Calculated properties

Within HSE06 + spin-orbit coupling, W3MoS8 in P-6m2 is found to have a undoped Seebeck coefficient (a, 600 K) of -168 μV/K and a undoped Seebeck coefficient (a, 900 K) of -94 μV/K. TaN in I41md was studied in r2SCAN + spin-orbit coupling (remark: The undoped crystal's own electrons and holes change the coefficient by 10 μV/K or more up to 10¹⁸ per cm³ at 600 K and up to 10¹⁹ at 900 K, and the second set's often at heavier doping and lower temperature too. Those values hang on the gap, and on giving electrons and holes the same relaxation time. r2SCAN usually makes a gap too narrow. HSE06 gives these bands a gap of 0.75 eV), where its undoped Seebeck coefficient (300 K) equals 384 μV/K, its undoped Seebeck coefficient (600 K) equals 178 μV/K and its undoped Seebeck coefficient (900 K) equals 106 μV/K. Within r2SCAN + spin-orbit coupling, SrErCuS3 in Cmcm is found to have a undoped Seebeck coefficient (900 K) of -426 μV/K. Within r2SCAN + spin-orbit coupling, La2SnS5 in Pbam (remark: The undoped crystal's own electrons and holes change the coefficient by 10 μV/K or more up to 10¹⁸ per cm³ at 300 K, up to 10¹⁹ at 600 K and up to 10²⁰ at 900 K, and the second set's often at heavier doping and lower temperature too. Those values, of which some even have their sign reversed, hang on the gap, and on giving electrons and holes the same relaxation time. r2SCAN usually makes a gap too narrow. HSE06 gives these bands a gap of 0.60 eV) is found to have a undoped Seebeck coefficient (a, 300 K) of -92 μV/K, a undoped Seebeck coefficient (a, 600 K) of 5 μV/K, a undoped Seebeck coefficient (a, 900 K) of 37 μV/K, a undoped Seebeck coefficient (b, 300 K) of -327 μV/K, a undoped Seebeck coefficient (b, 600 K) of -211 μV/K and a undoped Seebeck coefficient (b, 900 K) of -184 μV/K. Within r2SCAN + spin-orbit coupling, ScNbS4 in C2/m (remark: The undoped crystal's own electrons and holes change the coefficient by 10 μV/K or more up to 10²⁰ per cm³ at 300 K, up to 10²⁰ at 600 K and up to 10²⁰ at 900 K, and the second set's often at heavier doping and lower temperature too. Those values, of which some even have their sign reversed, hang on the gap, and on giving electrons and holes the same relaxation time. r2SCAN usually makes a gap too narrow. HSE06 gives these bands a gap of 0.32 eV) is found to have a undoped Seebeck coefficient (best conducting, 300 K) of -182 μV/K, a undoped Seebeck coefficient (best conducting, 600 K) of -166 μV/K, a undoped Seebeck coefficient (best conducting, 900 K) of -142 μV/K, a undoped Seebeck coefficient (second, 300 K) of 180 μV/K, a undoped Seebeck coefficient (second, 600 K) of 160 μV/K and a undoped Seebeck coefficient (second, 900 K) of 158 μV/K. Cd2Zn2TeSe3 in C2 was studied in HSE06 + spin-orbit coupling, where its undoped Seebeck coefficient (best conducting, 900 K) equals -592 μV/K, its undoped Seebeck coefficient (second, 900 K) equals -637 μV/K and its undoped Seebeck coefficient (third, 900 K) equals -683 μV/K. Sr4PdTi3O12 in P-1 was studied in r2SCAN + spin-orbit coupling (remark: The undoped crystal's own electrons and holes change the coefficient by 10 μV/K or more up to 10¹⁹ per cm³ at 900 K, and the second set's often at heavier doping and lower temperature too. Those values hang on the gap, and on giving electrons and holes the same relaxation time. r2SCAN usually makes a gap too narrow), where its undoped Seebeck coefficient (600 K) equals -775 μV/K and its undoped Seebeck coefficient (900 K) equals -526 μV/K. Within r2SCAN + spin-orbit coupling, HfTi2Pd4Sb4 in I-42m (remark: The undoped crystal's own electrons and holes change the coefficient by 10 μV/K or more up to 10¹⁸ per cm³ at 600 K and up to 10¹⁹ at 900 K, and the second set's often at heavier doping and lower temperature too. Those values hang on the gap, and on giving electrons and holes the same relaxation time) is found to have a undoped Seebeck coefficient (a, 600 K) of 258 μV/K, a undoped Seebeck coefficient (a, 900 K) of 152 μV/K, a undoped Seebeck coefficient (c, 600 K) of -116 μV/K and a undoped Seebeck coefficient (c, 900 K) of -55 μV/K.